Simulation summary

With r²SCAN, we obtain for hexagonal LaNi3B2 [P6/mmm] a calculated density of 7.94 g/cc, a cohesive energy per atom of 5.36 eV per atom and a total density of states (TDOS) at E_F of 0.794 per eV per atom. With PBE, we obtain for triclinic La3Cr2Ta2O12 [P1] a cell volume per atom of 12.9 Å³/atom.